Sb_Sn in CdCu2S2SnTe2 in Fmm2 (in the growth regime where the defect forms most readily) was studied in r2SCAN+rVV10 with HSE06 band edges, where its formation energy with Fermi level at valence band top (charge +1) equals 0.56 eV, its formation energy with Fermi level at valence band top (charge 0) equals 0.83 eV and its formation energy with Fermi level at valence band top (charge -1) equals 1.30 eV.
Experimentally, PtSb2 (Pa-3) has a smallest direct gap of 0.4 eV. pyrite-type PtSb2 in Pa-3 was studied in HSE06, where its calculated least direct gap equals 0.32 eV.
ordered ZnSe0.25S0.75 in Pmn2_1 was studied in HSEsol, where its net magnetic moment equals 0.0 μB per atom.
Within PBEsol, Li2Rb2SeTe in Imma is found to have a mean electronic relative permittivity of 4.415 and a long-wavelength refractive index (mean over directions) of 2.101.
AgZnPO4 in P21/c was studied in r2SCAN, where its mean Bader basin volume (Ag) equals 20.5 Å³, its mean Bader basin volume (Zn) equals 10.9 Å³, its mean Bader basin volume (P) equals 2.8 Å³ and its mean Bader basin volume (O) equals 15.5 Å³.
NaInGe2Cl6 in C2/c was studied in r2SCAN+rVV10, where its quadrupole coupling size (In) equals 73.6 MHz, its highest NQR line (In) equals 11.9 MHz, its field gradient Vzz (Ge) equals -10.2 ×10²¹ V/m², its field gradient's asymmetry (Ge) equals 0.33, its quadrupole coupling size (Ge) equals 48.2 MHz and its highest NQR line (Ge) equals 7.97 MHz.
Within r2SCAN, the (001) facet of Cu6P5Sr2 in I4/mmm (outermost layer half a plane of Sr, subsurface P) is found to have a mean surface energy of 0.84 J/m² and a mean tensile surface stress averaged over directions of 2.6 N/m.
Within r2SCAN, AgCoLa5 in C2/c is found to have a field gradient Vzz (Co) of 13.4 ×10²¹ V/m², a field gradient's asymmetry (Co) of 0.05, a quadrupole coupling size (Co) of 136 MHz, a highest NQR line (Co) of 29.2 MHz, a field gradient Vzz (Ag) of -4.13 ×10²¹ V/m² and a field gradient's asymmetry (Ag) of 0.35.
GeNaO4Y in Pnma (600 K) was studied in r2SCAN, where its lattice thermal conductivity equals 2.6 W/(m K), its isotopically pure lattice thermal conductivity equals 2.7 W/(m K), its lattice thermal conductivity in 100 nm grains equals 2.2 W/(m K), its lattice thermal diffusivity equals 0.95 mm²/s, its isochoric heat capacity equals 2.78 MJ/(m³ K) and its heat capacity weighted anharmonic linewidth percent of frequency equals 4.5.
Cu2KNbSe4 in Ama2 was studied in r2SCAN+rVV10, where its nearest neighbours (Cu–Se) equals 2.41 Å, its nearest neighbours (Nb–Se) equals 2.41 Å and its nearest neighbours (K–Se) equals 3.39 Å.
CaSnZn in P6_3mc was studied in r2SCAN, where its mean Bader basin volume (Ca) equals 14.4 Å³, its mean Bader basin volume (Zn) equals 21.2 Å³ and its mean Bader basin volume (Sn) equals 35.1 Å³.
CoRu3W in Cm was studied in PBEsol, where its formation energy equals 0.1 eV per atom.